DFT results

6H-Ba3SmRu2O9 | r2SCAN meta-GGA | shear modulus 47.4 GPa | Young's modulus 126 GPa | Poisson coefficient 0.33 | density 6.71 g/cm3 | bulk modulus 127 GPa | universal anisotropy 0.35
MgFeGe [P4/nmm] | r2SCAN meta-GGA | shear modulus 46.3 GPa | Young's modulus 118 GPa | Poisson coefficient 0.27 | density 5.28 g/cm3 | bulk modulus 87.0 GPa | universal anisotropy 0.72
MgNiPt4Ga2 [P4/mmm] | r2SCAN meta-GGA | shear modulus 72.8 GPa | Young's modulus 194 GPa | Poisson coefficient 0.33 | density 14.6 g/cm3 | bulk modulus 196 GPa | universal anisotropy 0.61
HoMn2Ge2 [I4/mmm] | r2SCAN meta-GGA | shear modulus 50.4 GPa | Young's modulus 127 GPa | Poisson coefficient 0.26 | density 7.81 g/cm3 | bulk modulus 86.7 GPa | universal anisotropy 0.00
orthorhombic GdTiO3 | r2SCAN+U | shear modulus 76 GPa | Young's modulus 200 GPa
BaMg2Zn2 [I4/mmm] | r2SCAN meta-GGA | shear modulus 14.2 GPa | Young's modulus 37.5 GPa | Poisson coefficient 0.32 | density 4.04 g/cm3 | bulk modulus 35.1 GPa | universal anisotropy 2.0
Y2Ir4Ge3Si [P-4m2] | r2SCAN meta-GGA | shear modulus 54.1 GPa | Young's modulus 147 GPa | Poisson coefficient 0.36 | density 11.3 g/cm3 | bulk modulus 179 GPa | universal anisotropy 0.03
Ca6GaN5 [P63/mcm] | r2SCAN+rVV10 | shear modulus 36 GPa | Young's modulus 93 GPa